Ta$_{2}$Ag$_{3}$Cs$_{3}$S$_{8}$ in C2 by r²SCAN+rVV10 => shear modulus 9.4 GPa, modulus of elasticity 23.9 GPa, negative ratio of transverse to axial strain 0.27, mass density 4.72 g/cm3, bulk modulus (K) 14.9 GPa, universal anisotropy 1.5